Calculated properties

[r2SCAN with HSE06 band edges] AlTaO4 [I41md], O vacancy, site 8b at 0 0.2 0.25, in the growth that favours it most (remark: further charges may be stable): defect formation energy at the valence band maximum (q = +2) = -4.45 eV, defect formation energy at the valence band maximum (q = +1) = -1.08 eV, defect formation energy at the valence band maximum (q = 0) = 2.86 eV
[r2SCAN with HSE06 band edges] Na2Ba2UO2S4 [P-1], H interstitial defect (H_i), in the growth that favours it most: defect formation energy at the valence band maximum (q = +1) = -0.55 eV, defect formation energy at the valence band maximum (q = 0) = 0.80 eV